DFT results

Compound  Symmetry  Functional  Result
GaAlAs$_{2}$  Pmc2$_{1}$  vdW-DF3-opt2  cell volume 185.7 Å³; number of formula units Z 2
SiGe$_{4}$C  Cm  PET-OMat-S (machine-learned potential)  cell volume (24 atoms) 468.7 Å³; volume per atom 19.53 Å³
Sr2PdAg  P4/mmm  GGA-PBEsol  cell volume (4 atoms) 106.0 Å³; volume per atom 26.50 Å³
SnSiO3  R3m  HSE  cell volume (hexagonal axes) 150.4 Å³; number of formula units Z 3
Ba$_{2}$HfPdO$_{6}$  Fm-3m  PET-OMAD-S (machine-learned potential)  cell volume (40 atoms) 535.8 Å³
TiVW$_{2}$  F-43m  GGA-PBEsol  cell volume (Z = 4) 239.7 Å³
NaAlH$_{4}$  I4$_{1}$/a  r²SCAN  cell volume (Z = 4) 271.2 Å³; volume per atom 11.30 Å³
Ta4Nb4CP7  Imm2  GGA-PBEsol  cell volume 482.2 Å³; number of atoms in the cell 32
HgBe$_{4}$Te$_{5}$  I-4  PET-OMat-S (machine-learned potential)  cell volume 499.8 Å³; number of formula units Z 2
Sn$_{3}$WO$_{6}$  R-3  HSE  cell volume (hexagonal axes, 60 atoms) 898.2 Å³
Kr  Fm-3m  r2SCAN+D4  cell volume (4 atoms) 187.8 Å³
BaSi  Cmcm  r²SCAN  cell volume 255.1 Å³; number of formula units Z 4; volume per atom 31.89 Å³
Ba$_{2}$ZnO$_{3}$  P-3m1  SevenNet-0+D3(BJ) (machine-learned potential)  cell volume (Z = 1) 101.7 Å³
Hf$_{2}$Si  Pnma  GGA-PBEsol  cell volume 222.4 Å³; number of atoms in the cell 12
MgPt5Sn  P4/mmm  LAK  cell volume 123.9 Å³; number of formula units Z 1
AgCuCl6  R-3  GGA-PBEsol  cell volume (hexagonal axes) 522.2 Å³; number of atoms in the cell 24